When ordered CdSe0.5Te0.5 in P3m1, #156 is calculated with LDA, the cell volume is 121.0 Å³ and the number of atoms in the cell is 4. When Zr2Ir3Si5 in Ibam, #72 is calculated with r2SCAN, the volume of the conventional unit cell is 627.2 Å³ and the number of atoms in the cell is 40. We ran r2SCAN on FeCoAl2 in Fm-3m, #225 and found that its unit-cell volume (Z = 4) is 181.5 Å³. When GdNi3PdIn in R3m, #160 is calculated with PBEsol, the unit cell volume (hexagonal axes, Z = 3) is 270.0 Å³ and the volume per atom is 15.00 Å³. We ran r2SCAN+rVV10 on Ba2AgP in R-3m, #166 and found that its volume of the unit cell (hexagonal axes) is 452.6 Å³ and its number of atoms in the cell is 12. When Pb3S2Se in P21/m is calculated with PET-MAD-S 1.6 (machine-learned potential), the conventional cell volume is 332.0 Å³ and the number of formula units Z is 2. When YHfAl in P4/nmm, #129 is calculated with HSE12s+SOC, the cell volume (Z = 2) is 149.0 Å³. We ran r2SCAN+U on Cu2SeO6 in P-1, #2 and found that its cell volume V is 214.4 Å³ and its number of formula units Z is 2. When Ba2Sr2Zr5O14 in Cmmm, #65 is calculated with r2SCAN, the unit cell volume (Z = 2) is 664.2 Å³. When IrCuZnSn in I-4m2, #119 is calculated with r2SCAN, the unit cell volume (8 atoms) is 119.7 Å³. When Sc3Rh2Pt in P4/mmm, #123 is calculated with r2SCAN, the volume of the conventional unit cell is 101.7 Å³ and the number of formula units Z is 1. We ran HSE06 on AgZn5 in I4/mcm, #140 and found that its volume of the conventional unit cell is 406.5 Å³ and its number of atoms in the cell is 24.